First-principles data

[r²SCAN] Li3NaS2 (Pn-3m) (remark: doubtful: it includes the strain energy of another functional's geometry): enthalpy of mixing ΔH_mix from the Fm-3m end members Li2S and Na2S = 65.74 meV per atom